Ta3W [#223] by DFT (LDA) => volume of the unit cell 137.1 Å³, number of formula units Z 2
Cu3ZnScS4 [#160] by DFT (r2SCAN) => volume of the unit cell (hexagonal axes) 477.1 Å³, number of atoms in the cell 27
SnGe [#194] by DFT (r2SCAN) => volume of the unit cell 96.32 Å³, number of atoms in the cell 4
CaMg6VO8 [#123] by r²SCAN+U => volume of the unit cell 160.8 Å³, number of atoms in the cell 16
CaPdAu [#62] by DFT (r2SCAN) => volume of the unit cell (Z = 4) 255.2 Å³
Ga4Al3As3Sb4 [#160] by DFT-PBEsol => volume of the unit cell (hexagonal axes, 42 atoms) 1101 Å³
CdHg4Se3S2 [P1] by DFT (r2SCAN) => volume of the unit cell 280.7 Å³, number of atoms in the cell 10
V2O5·3H2O [#1] by DFT (r2SCAN) => volume of the unit cell 505.4 Å³, number of formula units Z 3, volume per atom 10.53 Å³